Calculated properties

trigonal HgAs2O6 (10-12) surface (P-31m); HSE06, with the vacuum from r2SCAN+rVV10; surface ionisation energy by HSE06: 8.47 eV; surface electron affinity by HSE06 at the most stable face: 5.83 eV